Calculated properties

| Crystal | Functional | Remark | Result |
|---|---|---|---|
| glassy 55.8HfO₂–16.3Al₂O₃–27.9SiO₂ (mol%) | r²SCAN+rVV10 | a learned potential made the glass | average BEC of Al 2.94 e; average BEC of Hf 4.71 e; average BEC of O -2.10 e; average BEC of Si 3.45 e |
| glassy 60SiO₂–40ZnO (mol%) | r²SCAN+rVV10 | a learned potential made the glass | average BEC of O -1.71 e; average BEC of Si 3.19 e; average BEC of Zn 2.00 e |
| amorphous Hf67Si26Zr7 oxide | r²SCAN+rVV10 | a learned potential made the glass | average BEC of Hf 4.82 e; average BEC of O -2.24 e; average BEC of Si 3.51 e; average BEC of Zr 4.87 e |
| glassy Ge₂₆Se₃₈Te₃₆ | r²SCAN+rVV10 | a learned potential made the glass | average BEC of Ge 2.35 e; average BEC of Se -1.47 e; average BEC of Te -0.14 e |